First-principles data

NaBH4 (sodium borohydride) in P4_2/nmc, No. 137 was studied in hybrid DFT (HSE06), where its cell volume V (12 atoms) equals 109.2 Å³ and its volume per atom equals 9.100 Å³.
Within DFT (r2SCAN), AlGaInN3 in Pmm2, No. 25 is found to have a cell volume V of 147.6 Å³ and a number of formula units Z of 2.
Within DFT (r2SCAN), BaN8OSi6 in Imm2, No. 44 is found to have a cell volume V of 382.1 Å³, a number of atoms in the cell of 32 and a volume per atom of 11.94 Å³.
Within DFT (PBE), NbWMo2Si8 in I-4m2 is found to have a cell volume V (24 atoms) of 334.1 Å³ and a volume per atom of 13.92 Å³.
Within DFT (r2SCAN), B3CoNi2 in Cmcm, No. 63 is found to have a cell volume V (Z = 4) of 187.4 Å³.
Y2WO6 (yttrium oxytungstate) in P2/c, No. 13 was studied in DFT (r2SCAN), where its cell volume V (Z = 4) equals 447.8 Å³.
Au4Ca5Rh in P4/mmm, No. 123 was studied in DFT (r2SCAN), where its cell volume V (Z = 1) equals 226.4 Å³.
AgPdRhZr in Pmmm, No. 47 was studied in r²SCAN+SOC, where its cell volume V (Z = 1) equals 65.03 Å³.